First-principles data

Calculations on RbKPuCl₆ (Cc, no. 9) with r2SCAN+U yield a hull distance of 5 meV per atom and a ρ of 3.47 g cm⁻³.

Calculations on Ba3Fe2PtO9 (P63mc) with r²SCAN yield a hull distance of 2 meV per atom, a cohesive energy of 5.20 eV atom⁻¹, a ρ of 7.27 g cm⁻³ and a ΔHf (incl. SOC) of -2.092 eV atom⁻¹.

Calculations on Ag₂In₂SiS₆ (Cc, no. 9) with r²SCAN yield a hull distance of 0.0 meV per atom, a cohesive energy of 3.63 eV atom⁻¹ and a ρ of 4.34 g cm⁻³. Measurements on it find a density of 4.443 g/cm³ (monoclinic, calculated from X-ray cell).

With r2SCAN+rVV10, we obtain for Ba₆As₂PCl₃ (C2/m, no. 12) a hull distance of 0.0 meV per atom, a cohesive energy of 4.27 eV atom⁻¹ and a ρ of 4.33 g cm⁻³.